chalcopyrite copper aluminum sulfide, Mg replacing Cu (Mg$_{Cu}$) by r2SCAN with HSE06 band edges => (+/−) level relative to the valence band maximum 2.60 eV, (+/−) level's depth below the conduction band minimum 0.56 eV
rhombohedral GaInO$_{3}$ (R$\bar{3}$, #148), Mg replacing Ga (Mg$_{Ga}$) by HSE06 (remark: further charges may be stable) => (+/0) level relative to the valence band maximum 0.09 eV, (+/0) level's depth below the conduction band minimum 3.33 eV, (0/−) level relative to the valence band maximum 0.61 eV, (0/−) level's depth below the conduction band minimum 2.81 eV
K2CdO2 (Pbcn), K on Cd's site by DD-RSH-CAM (remark: further charges may be stable) => (0/−) level relative to the valence band maximum 1.97 eV, (0/−) level's depth below the conduction band minimum 2.36 eV
monoclinic Ti$_{2}$PbO$_{6}$ (C2/m, #12), Pb vacancy defect (Vac$_{Pb}$) by HSE06 (remark: further charges may be stable) => (4+/0) level relative to the valence band maximum 1.30 eV, (4+/0) level's depth below the conduction band minimum 0.92 eV, (0/4−) level relative to the valence band maximum 1.89 eV, (0/4−) level's depth below the conduction band minimum 0.33 eV
tetragonal HfBa$_{2}$O$_{4}$ (I4/mmm, #139), Al replacing Hf (Al$_{Hf}$) by r2SCAN with HSE06 band edges (remark: further charges may be stable) => (0/−) level relative to the valence band maximum 1.09 eV, (0/−) level's depth below the conduction band minimum 3.77 eV
AgZnGaTe3 (Cm), N on Te's site, site 2a at 0.83 0 0.08 by DD-RSH-CAM => (0/−) level relative to the valence band maximum 0.03 eV, (0/−) level's depth below the conduction band minimum 1.21 eV
LuY3O6 (C2), interstitial Y by HSE06 (remark: further charges may be stable) => (−/2−) level relative to the valence band maximum 5.15 eV, (−/2−) level's depth below the conduction band minimum 0.44 eV
CaAgScS3 (P21/m), La on Ca's site by HSE06 => (+/0) level relative to the valence band maximum 1.54 eV, (+/0) level's depth below the conduction band minimum 0.02 eV
tetragonal ordered In$_{0.5}$Al$_{0.5}$Sb (I$\bar{4}$2d, #122), Al vacancy defect (Vac$_{Al}$) by r2SCAN+rVV10 with HSE06 band edges (remark: further charges may be stable) => (+/−) level relative to the valence band maximum 0.34 eV, (+/−) level's depth below the conduction band minimum 1.00 eV, (−/2−) level relative to the valence band maximum 0.42 eV, (−/2−) level's depth below the conduction band minimum 0.91 eV, (2−/3−) level relative to the valence band maximum 0.73 eV, (2−/3−) level's depth below the conduction band minimum 0.60 eV
cubic boron nitride (BN) (F$\bar{4}$3m, #216), complex of O replacing N and the H interstitial (O$_{N}$–H$_{i}$) by r2SCAN => (2+/0) level relative to the valence band maximum 1.92 eV
monoclinic trilithium borate (Li$_{3}$BO$_{3}$) (P2$_{1}$/c, #14), Ce replacing Li (Ce$_{Li}$), site 4e at 0.01 0.23 0.48 by r2SCAN with HSE06 band edges (remark: further charges may be stable) => (3+/2+) level relative to the valence band maximum 1.13 eV, (3+/2+) level's depth below the conduction band minimum 6.14 eV, (2+/+) level relative to the valence band maximum 4.64 eV, (2+/+) level's depth below the conduction band minimum 2.63 eV, (+/0) level relative to the valence band maximum 5.19 eV, (+/0) level's depth below the conduction band minimum 2.08 eV
Sr2GaAlSe5 (Cmc21), Si on Ga's site by DD-RSH-CAM => (+/−) level relative to the valence band maximum 2.47 eV, (+/−) level's depth below the conduction band minimum 0.18 eV
orthorhombic AlYSr$_{2}$Te$_{5}$ (Cmc2$_{1}$, #36), Mg replacing Al (Mg$_{Al}$) by r2SCAN+rVV10 with HSE06 band edges => (+/0) level relative to the valence band maximum 0.17 eV, (+/0) level's depth below the conduction band minimum 1.60 eV, (0/−) level relative to the valence band maximum 0.17 eV, (0/−) level's depth below the conduction band minimum 1.59 eV
alpha-trisilicon tetranitride, Al interstitial (Al$_{i}$) by r2SCAN with HSE06 band edges => (3+/2+) level relative to the valence band maximum 1.88 eV, (3+/2+) level's depth below the conduction band minimum 4.26 eV, (2+/+) level relative to the valence band maximum 2.70 eV, (2+/+) level's depth below the conduction band minimum 3.44 eV
tetragonal aluminium sulphide (Al$_{2}$S$_{3}$) (I4$_{1}$/amd, #141), F replacing S (F$_{S}$), site 16h at 0 0.01 0.08 by DD-RSH-CAM => (+/0) level relative to the valence band maximum 3.02 eV, (+/0) level's depth below the conduction band minimum 0.05 eV
Sb3O4F (P21/c), O vacancy, site 4e at 0.38 0.17 0.53 by DD-RSH-CAM => (2+/+) level relative to the valence band maximum 2.35 eV, (2+/+) level's depth below the conduction band minimum 2.58 eV, (+/0) level relative to the valence band maximum 2.47 eV, (+/0) level's depth below the conduction band minimum 2.46 eV, (0/2−) level relative to the valence band maximum 3.83 eV, (0/2−) level's depth below the conduction band minimum 1.10 eV
ordered Hf$_{0.5}$Zr$_{0.5}$O$_{2}$ (Pc, #7), complex of Al replacing Zr and Mg replacing Hf (Al$_{Zr}$–Mg$_{Hf}$), an ordered alloy by HSE06 (remark: the host may rearrange around Al_Zr–Mg_Hf(0); the host may rearrange around Al_Zr–Mg_Hf(-1); Al_Zr–Mg_Hf can rearrange into a lower defect) => (0/−) level relative to the valence band maximum 1.45 eV, (0/−) level's depth below the conduction band minimum 4.13 eV
Zn2Sn2AsP3 (C2), interstitial H by HSE06 => (+/−) level relative to the valence band maximum 1.15 eV, (+/−) level's depth below the conduction band minimum 0.24 eV
wurtzite beryllia, complex of F replacing O and Li replacing Be (F$_{O}$–Li$_{Be}$) by r2SCAN => (+/0) level relative to the valence band maximum -0.20 eV, (0/2−) level relative to the valence band maximum 7.81 eV
triclinic Al$_{17}$O$_{21}$N$_{3}$ (P1, #1), N-on-Al antisite defect (N$_{Al}$), site 1a at 0.74 0.37 0.51 by HSE06 (remark: further charges may be stable) => (2−/3−) level relative to the valence band maximum 3.67 eV, (2−/3−) level's depth below the conduction band minimum 2.19 eV, (3−/4−) level relative to the valence band maximum 5.48 eV, (3−/4−) level's depth below the conduction band minimum 0.38 eV
tetragonal Ga$_{2}$MgSiN$_{4}$ (I$\bar{4}$2m, #121), Mg-on-Ga antisite defect (Mg$_{Ga}$) by HSE06 (remark: further charges may be stable) => (0/−) level relative to the valence band maximum 0.51 eV, (0/−) level's depth below the conduction band minimum 3.68 eV
orthorhombic SnZnAsP (I2$_{1}$2$_{1}$2$_{1}$, #24), C replacing P (C$_{P}$) by HSE06 => (0/−) level relative to the valence band maximum 0.02 eV, (0/−) level's depth below the conduction band minimum 1.12 eV
orthorhombic AlLa$_{3}$O$_{6}$ (Cmc2$_{1}$, #36), Al-on-La antisite defect (Al$_{La}$), site 8b at 0.19 0.39 0.04 by HSE06 => (2+/0) level relative to the valence band maximum 1.50 eV, (2+/0) level's depth below the conduction band minimum 4.30 eV, (0/−) level relative to the valence band maximum 4.73 eV, (0/−) level's depth below the conduction band minimum 1.07 eV, (−/2−) level relative to the valence band maximum 4.92 eV, (−/2−) level's depth below the conduction band minimum 0.87 eV
rhombohedral Sr$_{7}$ZrB$_{6}$O$_{18}$ (R$\bar{3}$, #148), Cr replacing Zr (Cr$_{Zr}$) by HSE06 => (+/0) level relative to the valence band maximum 0.12 eV, (+/0) level's depth below the conduction band minimum 5.74 eV, (0/−) level relative to the valence band maximum 1.42 eV, (0/−) level's depth below the conduction band minimum 4.45 eV, (−/2−) level relative to the valence band maximum 4.83 eV, (−/2−) level's depth below the conduction band minimum 1.03 eV
Ba2GaNbO6 (Fm-3m), Dy on Ba's site by HSE06 (remark: further charges may be stable; 4f levels left out) => (+/0) level relative to the valence band maximum 4.08 eV, (+/0) level's depth below the conduction band minimum 0.73 eV
orthorhombic germanium(IV) sulfide (Fdd2, #43), Sb replacing Ge (Sb$_{Ge}$), site 16b at 0.12 0.11 0.27 by HSE06 => (+/0) level relative to the valence band maximum 1.82 eV, (+/0) level's depth below the conduction band minimum 1.70 eV, (0/−) level relative to the valence band maximum 2.15 eV, (0/−) level's depth below the conduction band minimum 1.37 eV
příbramite (copper antimony diselenide), F replacing Se (F$_{Se}$), site 4c at 0.38 0.25 0.6 by HSE06 => (+/−) level relative to the valence band maximum 0.79 eV, (+/−) level's depth below the conduction band minimum 0.42 eV
BaNiO2 (Cmcm), Mn on Ni's site by HSE06 => (+/0) level relative to the valence band maximum 1.13 eV, (+/0) level's depth below the conduction band minimum 1.55 eV, (0/−) level relative to the valence band maximum 1.91 eV, (0/−) level's depth below the conduction band minimum 0.77 eV
CuInSeS (Cc), interstitial H by HSE06 => (+/0) level relative to the valence band maximum 1.00 eV, (+/0) level's depth below the conduction band minimum 0.00 eV
tetragonal ordered Cd$_{0.25}$Zn$_{0.75}$Se (P$\bar{4}$m2, #115), F replacing Se (F$_{Se}$), site 2g at 0 0.5 0.14 by HSE06 => (+/−) level relative to the valence band maximum 1.56 eV, (+/−) level's depth below the conduction band minimum 0.54 eV
monoclinic Au$_{2}$ZnF$_{8}$ (P2$_{1}$/c, #14), Au-on-Zn antisite defect (Au$_{Zn}$) by r2SCAN with HSE06 band edges => (+/0) level relative to the valence band maximum 1.32 eV, (+/0) level's depth below the conduction band minimum 2.60 eV, (0/−) level relative to the valence band maximum 3.20 eV, (0/−) level's depth below the conduction band minimum 0.72 eV
KCa4(BO3)3 (Ama2), interstitial H by r2SCAN with HSE06 band edges => (+/−) level relative to the valence band maximum 3.76 eV, (+/−) level's depth below the conduction band minimum 2.73 eV